First-principles data

MnIn$_{3}$O$_{6}$ (space group No. 148) by r2SCAN+U and HSE06 => clamped-ion dielectric permittivity ε(∞) 4.73, ionic dielectric constant 7.72, refractive index 2.18, refractive index anisotropy (Δn) 0.006, normal-incidence reflectance below the band gap 0.137, electronic polarizability 16.5 Å³ per formula unit
Co$_{3}$Ni$_{8}$ (space group No. 12) by r2SCAN => distance between nearest nickel atoms 2.43 Å, distance between nearest cobalt atoms 2.44 Å, closest Co–Ni contact distance 2.45 Å
Nb$_{3}$Te(110) on RbErO$_{2}$(10$\bar{1}$4) by r2SCAN+rVV10 (remark: this method failed a lab check: work of separation) => interfacial work of separation 1.50 J m-2
Eu$_{2}$MgNpO$_{6}$ (space group No. 2) by r2SCAN => closest Mg–O contact distance 2.05 Å, closest Np–O contact distance 2.08 Å, closest Eu–O contact distance 2.41 Å
Sc3Al5O12 (space group Ia-3d) by HSE06 => calculated minimum vertical gap between the valence and conduction bands 5.90 eV, crystal density 3.87 g/cm3, energy above the convex hull of competing phases 32 meV per atom
FeTeCl$_{7}$ (space group No. 1) by HSE06 => calculated minimum vertical gap between the valence and conduction bands 3.33 eV, calculated E$_{gap}$ with SO coupling 3.26 eV
ordered Mg$_{0.25}$Hg$_{0.75}$Te (space group No. 215) by HSE06 + spin-orbit coupling => S$_{undoped}$(300 K) with DOS scattering -765 uV/K, S$_{undoped}$(600 K) with DOS scattering -368 uV/K, S$_{undoped}$(900 K) with DOS scattering -240 uV/K
BaC$_{2}$O$_{2}$N$_{2}$ (space group No. 167), (10$\bar{1}$10) face, outermost layer O, subsurface N by r2SCAN => displacement of surface oxygen atoms away from the middle of the slab -0.94 Å
Rh$_{2}$Te$_{2}$IBr (space group No. 8) by r2SCAN+rVV10 shifted to the HSE06 gap => calculated offset of the absorption onset above the band gap 0.23 eV, absorption threshold for vertical transitions at α = 10 μm⁻¹ 1.83 eV, direct optical absorption coefficient α at λ = 589 nm 26 per μm, ideal solar cell efficiency η (thickness L = 0.5 μm, direct absorption) 27.3 %
LiTiO$_{2}$ (space group No. 70) by HSE06 => calculated minimum vertical gap between the valence and conduction bands 1.21 eV
NbPd9In2 (space group P4/mmm) by r2SCAN => lightness in the CIE L*a*b* color space 85, CIELAB red-green coordinate a* -1, yellowness (b*) 6, chroma C* 6
TiPtGe(110) on tungsten diselenide (0001) by r2SCAN+rVV10 => interfacial work of separation 0.726 J m-2, shortest interfacial contact distance 2.60 Å, dipole potential step across the interface 0.218 eV